DFT results

Q: What does r2SCAN give for a v_O[0] center in LaAlO3 (rhombohedral, neutral charge state) (remark: this method missed its lab check)?
A: The formation energy relative to ½ O2(g) is 6.72 eV.

Q: What does r2SCAN give for interstitial N in amorphous Si2N2O (mean over sites, Fermi level at the valence band's top, against N2 molecules) (remark: the same calculation in HSE06 failed its lab check in oxides; a learned potential made the glass)?
A: The formation energy for q = +1 is 1.80 eV, the formation energy for q = 0 is 2.33 eV, the formation energy for q = -1 is 3.15 eV and the formation energy for q = -2 is 5.63 eV.